DFT results

| formula | space group | theory | result |
|---|---|---|---|
| SiNF | Pmn2_1, no. 31 | optB86b-vdW | net moment 0.00 μB/formula unit |
| scandium nickel germanide (Sc2NiGe6) | Cmce, no. 64 | r²SCAN | net moment per formula unit 0.00 μB |
| sodium cobalt titanium oxide (NaCoTiO4) | P-1, no. 2 | r²SCAN | net moment 0.00 μB/formula unit |
| calcium yttrium hydride (CaY3H6) | R-3m, no. 166 | GGA-PBE | total spin moment per formula unit 0.00 μB |